Computed values

amorphous Hf0.67Si0.26Zr0.07Ox by r2SCAN+rVV10 (remark: a learned potential made the glass) => specific heat capacity in the harmonic approximation at 100 K 0.132 kJ/(kg K), specific heat capacity in the harmonic approximation at 150 K 0.197 kJ/(kg K), specific heat capacity in the harmonic approximation at 200 K 0.250 kJ/(kg K), specific heat capacity in the harmonic approximation at 250 K 0.291 kJ/(kg K), specific heat capacity in the harmonic approximation at 300 K 0.323 kJ/(kg K), specific heat capacity in the harmonic approximation at 400 K 0.365 kJ/(kg K)
Sn3SeTe2 (space group Immm), on the lattice of Pb3SeTe2 by r2SCAN => mean nearest-neighbour (NN) spacing 3.166 Å, average distance from the Sn site to its 6 nearest neighbors 3.211 Å
Zr2V17 (space group R-3m) by r2SCAN => number of electrons in occupied 4d states per Zr atom 3.1, barycentre of the filled part of the Zr 4d band referenced to the Fermi energy -1.44 eV, number of electrons in occupied 3d states per V atom 4.0, barycentre of the filled part of the V 3d band referenced to the Fermi energy -1.38 eV
Ag2Hg2GeO5 (space group P1) by r2SCAN+rVV10 => calculated density 8.44 g/cm^3, decomposition energy (negative if stable) 36 meV per atom, crystal binding energy relative to isolated atoms 3.38 eV atom⁻¹